Formula; Symmetry; Functional; Remark; Total magnetic moment [μB/formula unit]
HfSc2Mn3Ge3; Amm2; r2SCAN; another spin order may be lower; 10.01
ZrCoSi; Pnma; r2SCAN; the magnetic order is undecided; 0.82
NaCl-type GdBi; -; r²SCAN+rVV10; -; 0.00
BeB₂S₄; I4̄; HSEsol; -; 0.00
PbIBr; R3̄; PBE; -; 0.00
TiCoSn; P6̄2m; PBEsol; -; 0.43
MgNiO2; I41/amd; r2SCAN; not the ground state; 2.0
LiBaScP₂; I4̄m2; HSEsol; -; 0.00
Li5NiSi2O8; C2; r²SCAN+U; -; 3.00
NiPt₆Au; P4/mmm; r2SCAN; -; 0.00
Pb₂O(SO₄); C2/m; HSE06; -; 0.00
NiPtO3; R-3; r2SCAN; -; 0.00
Li₃NiO₃; P4₂/mnm; r2SCAN; the magnetic order is undecided; 0.00
ThBeBH; P3m1; r2SCAN; -; 0.00
Ba₂CuO₂Br; R3̄m; r²SCAN+rVV10; -; 0.00
Mn2GeI6; C2/m; r2SCAN; another spin order may be lower; 10.00
BaMn₂F₆; P3̄1m; PBEsol; -; 10.00
MnNiAl₂; Cmmm; PBEsol; another spin order may be lower; 2.08
YFe₆Sn₆; P6/mmm; r2SCAN; -; 0.00
FeTi2Te3Se; Cm; vdW-DF-C09; another spin order may be lower; 2.39
Na2CdO2; C2/c; r2SCAN; -; 0.00
Hf₃Cr₂Ga₆; Pmmn; r2SCAN; -; 0.00
Y₄SnCN₂; P3m1; PBE; -; 0.00
TiCrAs; P6̄2m; r²SCAN+rVV10; -; 2.06
CrS; I4/m; HSE06+D3; -; 0.00
Y₂MgZn₃; R3̄m; r2SCAN; -; 0.00
YMo(BO₃)₂; R3̄; r²SCAN+U; -; 0.00
CeTh2P2N2; R-3m; r2SCAN; -; 0.00
IrTaNbO₇; R3m; r²SCAN+rVV10; the magnetic order is undecided; 1.0
Ag₂OsNbO₆; C2; r2SCAN; -; 0.00
Al7TiV7BO28; P1; HSE06; the magnetic order is undecided; 7.00
CsZnSb₂; P2₁/c; r2SCAN; -; 0.00